Calculated properties

* Na2 O6 Os1 Pb2 (C2/m, monoclinic): r2SCAN cell volume per atom 15.8 A^3/atom
* CaMgSe2 (R3m): r2SCAN cell volume per atom 23.4 A^3/atom
* O8 Sr1 Ti1 V2 (C2/m, monoclinic): r2SCAN cell volume per atom 14.4 A^3/atom
* Co8 Cu1 (I4/mmm, tetragonal): r2SCAN cell volume per atom 10.9 A^3/atom
* Mo1 S3 Se1 W1 (P3m1, trigonal): r²SCAN+D3(BJ) cell volume per atom 18.5 A^3/atom
* CaHe2TiF6 (Fm-3m): PBEsol cell volume per atom 14.0 A^3/atom
* Si0.933Ir0.067C (F-43m), random alloy: r2SCAN cell volume per atom 10.5 A^3/atom
* B2AsP (P3m1), 4 + 4 superlattice: PET-MAD-S 1.6 (machine-learned potential) cell volume per atom 12.7 A^3/atom
* RbNaPu2I8 (P2/m): r²SCAN+U cell volume per atom 47.2 A^3/atom
* Ag1 Ca1 Te2 (P4/mmm, tetragonal): PBEsol cell volume per atom 27.6 A^3/atom
* Be1 S4 Zn3 (R3m, rhombohedral): r2SCAN cell volume per atom 18.3 A^3/atom
* Ca1 F5 Tl1 (C2/c, monoclinic): r2SCAN cell volume per atom 16.9 A^3/atom